First-principles data

According to r2SCAN meta-GGA, Hf5FeSb2 in I4/mcm has a density of states at the Fermi energy including spin-orbit interaction of 0.74 per eV per atom.

According to r2SCAN meta-GGA, orthorhombic Au2 In8 Rh3 in Cmmm, no. 65 has a density of states at the Fermi energy including spin-orbit interaction of 0.37 per eV per atom.

At the r2SCAN+rVV10 level, monoclinic Hf1 Ni2 Se3 in P2_1/m, no. 11 shows a density of states at the Fermi energy including spin-orbit interaction of 0.52 per eV per atom.

According to r2SCAN meta-GGA, cubic ordered Hf0.5Zr0.5Nb2 in F-43m, no. 216 has a density of states at the Fermi energy including spin-orbit interaction of 1.83 per eV per atom and an E_coh (SOC) of 6.12 eV atom⁻¹.

According to r2SCAN+rVV10, triclinic Cl8 Cu2 Os1 Tl1 in P-1, no. 2 has a density of states at the Fermi energy including spin-orbit interaction of 0.15 per eV per atom.

According to r2SCAN meta-GGA, hexagonal Pd5 Sb2 in P6_3cm, no. 185 has a density of states at the Fermi energy including spin-orbit interaction of 0.33 per eV per atom.

At the r2SCAN meta-GGA level, hexagonal Mn1 Si3 Ta2 in P6_3/mmc, no. 194 shows a density of states at the Fermi energy including spin-orbit interaction of 0.37 per eV per atom and an E_coh (SOC) of 5.82 eV atom⁻¹.

According to r2SCAN meta-GGA, tetragonal Ga2 Ir1 Pd1 Sr1 in P4/nmm, no. 129 has a density of states at the Fermi energy including spin-orbit interaction of 0.50 per eV per atom.